Calculated properties

Ru₄Zn₂GaGe [P4/mmm] by PBEsol+DMFT => γ 24.216 mJ/(mol K²)